Computed values

When MoSi4C5 [P3m1] is calculated with GFN1-xTB (tight binding), the unit-cell volume (Z = 1) is 118.6 Å³.

We ran PBEsol on Sn2Mg3S3Te2 [R3m] and found that its unit-cell volume (hexagonal axes) is 695.6 Å³ and its number of formula units Z is 3.

When Al4Cu2WNb [C2] is calculated with HSE06, the unit-cell volume is 705.7 Å³ and the number of atoms in the cell is 48.

When CoAgRuTa [Pmmm] is calculated with PET-OMat-S (machine-learned potential), the unit-cell volume (4 atoms) is 58.57 Å³ and the volume per atom is 14.64 Å³.

When TbMnCoSi2 [I-4m2] is calculated with r²SCAN, the unit-cell volume (10 atoms) is 153.5 Å³.

We ran PBEsol on Pt2FeV [P4/mmm] (remark: doubtful) and found that its unit-cell volume is 54.14 Å³ and its number of formula units Z is 1.

When ZnIn2Se4 (zinc indium selenide) [R3m] is calculated with vdW-DF2, the unit-cell volume (hexagonal axes) is 632.9 Å³, the number of formula units Z is 3 and the volume per atom is 30.14 Å³.

We ran PET-OMat-S (machine-learned potential) on FeRuBi2O6 [R3] and found that its unit-cell volume (hexagonal axes, 30 atoms) is 397.0 Å³.

We ran LDA on Li2CdSiTe4 [I-42m] and found that its unit-cell volume (Z = 2) is 455.9 Å³.

When TcFeO4 [C2/m] is calculated with r2SCAN+U, the unit-cell volume (Z = 4) is 252.2 Å³ and the volume per atom is 10.51 Å³.

We ran LDA on NiSc [Pm-3m] and found that its unit-cell volume (Z = 1) is 29.28 Å³ and its volume per atom is 14.64 Å³.

We ran EAM (force field) on NiPdCo [P3m1] and found that its unit-cell volume is 37.65 Å³, its number of atoms in the cell is 3 and its volume per atom is 12.55 Å³.

When SnLaSbSe6 [P312] is calculated with PBEsol, the unit-cell volume is 257.8 Å³ and the number of atoms in the cell is 9.

When AlTi4GeC2 [P-6m2] is calculated with mBEEF, the unit-cell volume (8 atoms) is 107.1 Å³.

We ran r²SCAN on TaTi2O2N [P3_121] and found that its unit-cell volume is 190.6 Å³, its number of atoms in the cell is 18 and its volume per atom is 10.59 Å³.

We ran r²SCAN on Al2In4N3Sb3 [P3m1] and found that its unit-cell volume is 253.2 Å³ and its number of atoms in the cell is 12.

We ran MACE-MPA-0 (machine-learned potential) on MgCdZnSe3 [P63mc] and found that its unit-cell volume is 324.7 Å³ and its number of atoms in the cell is 12.

We ran r²SCAN on Cu6Ca3As3Sb2P [P31m] and found that its unit-cell volume is 301.9 Å³ and its number of formula units Z is 1.

We ran r²SCAN on AlSb (aluminum antimonide) [P4_2/mnm] and found that its unit-cell volume is 248.6 Å³ and its number of formula units Z is 4.

When TcO2 (technetium dioxide) [P4_2/mnm] is calculated with MACE-MPA-0 (machine-learned potential), the unit-cell volume (Z = 2) is 64.61 Å³.

When ScNi3H [Pm-3m] is calculated with r2SCAN+rVV10, the unit-cell volume (5 atoms) is 50.70 Å³ and the volume per atom is 10.14 Å³.

We ran MACE-MPA-0 (machine-learned potential) on TaPt2 [I4/mmm] and found that its unit-cell volume (6 atoms) is 98.91 Å³ and its volume per atom is 16.48 Å³.

We ran r²SCAN on Pd3Ba4Si5 [P-6m2] and found that its unit-cell volume is 310.2 Å³ and its number of atoms in the cell is 12.

When Ga2PN [P4/mmm] is calculated with HSE06, the unit-cell volume (Z = 1) is 52.96 Å³.